Simulation summary

Calculations on Ca<sub>5</sub>PdAg<sub>4</sub> (P4/mmm) with r2SCAN yield an energy above the convex hull of 30 meV/atom, a cohesive energy per atom of 2.96 eV/atom, a density of states at the Fermi level of 0.62 per eV per atom, a γ<sub>band</sub> of 14.6 mJ/(mol K²) and a D<sub>calc</sub> of 5.06 g/cm3.
With r2SCAN, we obtain for VFeAl12 (Amm2) an energy above the convex hull of 67 meV/atom, a cohesive energy per atom of 3.84 eV/atom, a density of states at the Fermi level of 0.31 per eV per atom, a γ<sub>band</sub> of 10.2 mJ/(mol K²) and a D<sub>calc</sub> of 3.31 g/cm3.
Calculations on Ba<sub>5</sub>Au<sub>2</sub>Zn (I4/mcm) with r2SCAN yield an energy above the convex hull of 27 meV/atom, a cohesive energy per atom of 2.75 eV/atom, a density of states at the Fermi level of 0.81 per eV per atom, a γ<sub>band</sub> of 15.28 mJ/(mol K²), a D<sub>calc</sub> of 5.98 g/cm3 and an energy of formation including the spin-orbit interaction of -0.445 eV/atom.
Calculations on EuNiSbH (P3m1) with r2SCAN yield an energy above the convex hull of 0.0 meV/atom, a cohesive energy per atom of 3.64 eV/atom, a density of states at the Fermi level of 0.72 per eV per atom, a γ<sub>band</sub> of 6.80 mJ/(mol K²), a D<sub>calc</sub> of 7.71 g/cm3 and an energy of formation including the spin-orbit interaction of -0.715 eV/atom.
Calculations on MgPt<sub>5</sub>Ag<sub>2</sub> (I4/mmm) with r2SCAN yield an energy above the convex hull of 50 meV/atom, a cohesive energy per atom of 4.79 eV/atom, a density of states at the Fermi level of 0.84 per eV per atom, a γ<sub>band</sub> of 15.84 mJ/(mol K²), a D<sub>calc</sub> of 16.09 g/cm3 and an energy of formation including the spin-orbit interaction of -0.279 eV/atom.
With r2SCAN, we obtain for FeNi<sub>12</sub>Sn<sub>3</sub> (P4/mmm) an energy above the convex hull of 17 meV/atom, a cohesive energy per atom of 4.51 eV/atom, a density of states at the Fermi level of 0.45 per eV per atom, a γ<sub>band</sub> of 17.0 mJ/(mol K²), a D<sub>calc</sub> of 9.54 g/cm3 and an energy of formation including the spin-orbit interaction of -0.117 eV/atom.
Calculations on Ag4SbTe (P4/mmm) with r2SCAN yield an energy above the convex hull of 83 meV/atom, a cohesive energy per atom of 2.68 eV/atom, a density of states at the Fermi level of 0.20 per eV per atom, a γ<sub>band</sub> of 2.82 mJ/(mol K²), a D<sub>calc</sub> of 7.91 g/cm3 and an energy of formation including the spin-orbit interaction of 0.036 eV/atom.
With r2SCAN, we obtain for ScRu<sub>2</sub>Al<sub>2</sub> (P4/mbm) an energy above the convex hull of 59 meV/atom, a cohesive energy per atom of 5.41 eV/atom, a density of states at the Fermi level of 0.39 per eV per atom, a γ<sub>band</sub> of 4.55 mJ/(mol K²) and a D<sub>calc</sub> of 6.60 g/cm3.
Calculations on Y3Mg3AuZn2 (P-62m) with r2SCAN yield an energy above the convex hull of 1 meV/atom, a cohesive energy per atom of 3.11 eV/atom, a density of states at the Fermi level of 0.81 per eV per atom, a γ<sub>band</sub> of 17.19 mJ/(mol K²), a D<sub>calc</sub> of 5.43 g/cm3 and an energy of formation including the spin-orbit interaction of -0.465 eV/atom.
Calculations on La<sub>4</sub>Ni<sub>3</sub>FeO<sub>12</sub> (P-1) with r2SCAN+U yield an energy above the convex hull of 2 meV/atom, a density of states at the Fermi level of 0.12 per eV per atom, a γ<sub>band</sub> of 5.6 mJ/(mol K²) and a D<sub>calc</sub> of 7.03 g/cm3.
Calculations on Zr<sub>2</sub>RuPd (P4/mmm) with r2SCAN yield an energy above the convex hull of 62 meV/atom, a cohesive energy per atom of 6.08 eV/atom, a density of states at the Fermi level of 0.79 per eV per atom, a γ<sub>band</sub> of 7.48 mJ/(mol K²) and a D<sub>calc</sub> of 9.02 g/cm3.
With r2SCAN, we obtain for MnFe<sub>4</sub>Ru (F-43m) an energy above the convex hull of 151 meV/atom, a cohesive energy per atom of 4.59 eV/atom, a density of states at the Fermi level of 0.75 per eV per atom, a γ<sub>band</sub> of 10.62 mJ/(mol K²) and a D<sub>calc</sub> of 8.26 g/cm3.
Calculations on ScPt<sub>6</sub>Zn (P4/mmm) with r2SCAN yield an energy above the convex hull of 0.0 meV/atom, a cohesive energy per atom of 5.71 eV/atom, a density of states at the Fermi level of 0.76 per eV per atom, a γ<sub>band</sub> of 14.32 mJ/(mol K²), a D<sub>calc</sub> of 17.44 g/cm3 and an energy of formation including the spin-orbit interaction of -0.728 eV/atom.
Calculations on VNi<sub>6</sub>Cu (P-6m2) with r2SCAN yield an energy above the convex hull of 67 meV/atom, a cohesive energy per atom of 4.61 eV/atom, a density of states at the Fermi level of 0.80 per eV per atom, a γ<sub>band</sub> of 15.04 mJ/(mol K²) and a D<sub>calc</sub> of 9.00 g/cm3.
With r2SCAN, we obtain for LaAg<sub>2</sub>GaAl (P4/nmm) an energy above the convex hull of 74 meV/atom, a cohesive energy per atom of 3.61 eV/atom, a density of states at the Fermi level of 0.59 per eV per atom, a γ<sub>band</sub> of 6.90 mJ/(mol K²) and a D<sub>calc</sub> of 7.03 g/cm3.
Calculations on CaLaNi (Immm) with r2SCAN+rVV10 yield an energy above the convex hull of 90 meV/atom, a cohesive energy per atom of 3.86 eV/atom, a density of states at the Fermi level of 0.74 per eV per atom, a γ<sub>band</sub> of 5.25 mJ/(mol K²) and a D<sub>calc</sub> of 4.56 g/cm3.
Calculations on SrPdPtBi2 (P21/m) with r2SCAN+rVV10 yield an energy above the convex hull of 8 meV/atom, a cohesive energy per atom of 4.16 eV/atom, a density of states at the Fermi level of 0.43 per eV per atom, a γ<sub>band</sub> of 5.10 mJ/(mol K²), a D<sub>calc</sub> of 10.64 g/cm3 and an energy of formation including the spin-orbit interaction of -0.568 eV/atom.
Calculations on Ac2AgIn3 (Cm) with r2SCAN yield an energy above the convex hull of 9 meV/atom, a cohesive energy per atom of 3.43 eV/atom, a density of states at the Fermi level of 0.52 per eV per atom, a γ<sub>band</sub> of 7.32 mJ/(mol K²), a D<sub>calc</sub> of 8.49 g/cm3 and an energy of formation including the spin-orbit interaction of -0.577 eV/atom.
With r2SCAN, we obtain for TiCoIn<sub>5</sub> (P4/mmm) an energy above the convex hull of 91 meV/atom, a cohesive energy per atom of 3.11 eV/atom, a density of states at the Fermi level of 0.45 per eV per atom, a γ<sub>band</sub> of 7.35 mJ/(mol K²) and a D<sub>calc</sub> of 7.92 g/cm3.
Calculations on La<sub>7</sub>CoPt<sub>4</sub> (Cm) with r2SCAN yield an energy above the convex hull of 57 meV/atom, a cohesive energy per atom of 5.43 eV/atom, a density of states at the Fermi level of 0.71 per eV per atom, a γ<sub>band</sub> of 20.0 mJ/(mol K²), a D<sub>calc</sub> of 8.71 g/cm3 and an energy of formation including the spin-orbit interaction of -0.819 eV/atom.
With r2SCAN, we obtain for CuPd<sub>2</sub>PtO<sub>6</sub> (Cmmm) an energy above the convex hull of 28 meV/atom, a cohesive energy per atom of 4.07 eV/atom, a density of states at the Fermi level of 0.13 per eV per atom, a γ<sub>band</sub> of 3.1 mJ/(mol K²), a D<sub>calc</sub> of 8.55 g/cm3 and an energy of formation including the spin-orbit interaction of -0.592 eV/atom.
With r2SCAN, we obtain for HfIrPd<sub>2</sub> (P4/mmm) an energy above the convex hull of 81 meV/atom, a cohesive energy per atom of 6.21 eV/atom, a density of states at the Fermi level of 0.72 per eV per atom, a γ<sub>band</sub> of 6.80 mJ/(mol K²), a D<sub>calc</sub> of 15.52 g/cm3 and an energy of formation including the spin-orbit interaction of -0.785 eV/atom.
With r2SCAN, we obtain for Sr2Mg3AlSn4 (P-4m2) an energy above the convex hull of 58 meV/atom, a cohesive energy per atom of 2.95 eV/atom, a density of states at the Fermi level of 0.20 per eV per atom, a γ<sub>band</sub> of 4.7 mJ/(mol K²), a D<sub>calc</sub> of 4.52 g/cm3 and an energy of formation including the spin-orbit interaction of -0.412 eV/atom.
With r2SCAN, we obtain for CoRhZnSn (F-43m) an energy above the convex hull of 93 meV/atom, a cohesive energy per atom of 3.95 eV/atom, a density of states at the Fermi level of 0.28 per eV per atom, a γ<sub>band</sub> of 2.64 mJ/(mol K²), a D<sub>calc</sub> of 9.98 g/cm3 and an energy of formation including the spin-orbit interaction of -0.223 eV/atom.
With r2SCAN, we obtain for CaRh<sub>3</sub>Sn<sub>6</sub> (Cmcm) an energy above the convex hull of 53 meV/atom, a cohesive energy per atom of 4.28 eV/atom, a density of states at the Fermi level of 0.33 per eV per atom, a γ<sub>band</sub> of 7.7 mJ/(mol K²), a D<sub>calc</sub> of 7.83 g/cm3 and an energy of formation including the spin-orbit interaction of -0.478 eV/atom.
Calculations on ScNi4B4 (P42/nmc) with r2SCAN yield an energy above the convex hull of 48 meV/atom, a cohesive energy per atom of 5.71 eV/atom, a density of states at the Fermi level of 0.59 per eV per atom, a γ<sub>band</sub> of 12.51 mJ/(mol K²) and a D<sub>calc</sub> of 6.38 g/cm3.
With r2SCAN, we obtain for Ba2Ag3In4Ga (P-4m2) an energy above the convex hull of 38 meV/atom, a cohesive energy per atom of 2.90 eV/atom, a density of states at the Fermi level of 0.50 per eV per atom, a γ<sub>band</sub> of 11.7 mJ/(mol K²) and a D<sub>calc</sub> of 6.99 g/cm3.
Calculations on BaZnGa<sub>2</sub>Ge (Imm2) with r2SCAN yield an energy above the convex hull of 21 meV/atom, a cohesive energy per atom of 3.07 eV/atom, a density of states at the Fermi level of 0.20 per eV per atom, a γ<sub>band</sub> of 2.35 mJ/(mol K²) and a D<sub>calc</sub> of 6.25 g/cm3.
With r2SCAN, we obtain for CmFePO (P4/nmm) an energy above the convex hull of 0.0 meV/atom, a cohesive energy per atom of 5.63 eV/atom, a density of states at the Fermi level of 0.03 per eV per atom, a γ<sub>band</sub> of 0.10 ×10⁻⁴ k_B/K per atom, a D<sub>calc</sub> of 9.18 g/cm3 and a net magnetic moment of 0.00 μB per formula unit.
With r2SCAN, we obtain for Sc<sub>3</sub>CuN (Cmcm) an energy above the convex hull of 67 meV/atom, a cohesive energy per atom of 5.09 eV/atom, a density of states at the Fermi level of 0.49 per eV per atom, a γ<sub>band</sub> of 5.80 mJ/(mol K²) and a D<sub>calc</sub> of 4.32 g/cm3.
Calculations on BaNi<sub>2</sub>In<sub>3</sub> (Cmcm) with r2SCAN yield an energy above the convex hull of 72 meV/atom, a cohesive energy per atom of 3.42 eV/atom, a density of states at the Fermi level of 0.61 per eV per atom, a γ<sub>band</sub> of 8.70 mJ/(mol K²) and a D<sub>calc</sub> of 7.54 g/cm3.
With r2SCAN, we obtain for Au<sub>8</sub>In<sub>2</sub>Bi (P-1) an energy above the convex hull of 46 meV/atom, a cohesive energy per atom of 3.19 eV/atom, a density of states at the Fermi level of 0.29 per eV per atom, a γ<sub>band</sub> of 7.5 mJ/(mol K²), a D<sub>calc</sub> of 14.87 g/cm3 and an energy of formation including the spin-orbit interaction of -0.042 eV/atom.